DFT results

We ran r²SCAN on a random alloy of Mg1.238Ni0.762Si [Fm-3m] (remark: The cell didn't keep the structure that is given, since its atoms moved up to 2.8 Å from their sites and it was strained by 13%, so its values are those of a distorted form) and found that its mean Mg–Si bond distance in the given structure is 3.01 Å and its mean Ni–Si bond distance in the given structure is 2.55 Å.